Computed values

Formula & Symmetry & Functional & Result \\
\hline
AlB2-type TaB$_{2}$ & - & DFT-PBEsol & cell volume V 27.09 Å³; number of formula units Z 1 \\
orthorhombic TiOs$_{3}$O$_{8}$ & Immm & DFT-r2SCAN & volume of the unit cell 256.3 Å³; number of formula units Z 2 \\
orthorhombic CoNi$_{5}$Zn$_{6}$ & Cmmm & DFT-r2SCAN & conventional cell volume 277.4 Å³; number of formula units Z 2; volume per atom 11.56 Å³ \\
cubic ZnS & - & PBE+D3 & unit cell volume 154.8 Å³; number of formula units Z 4 \\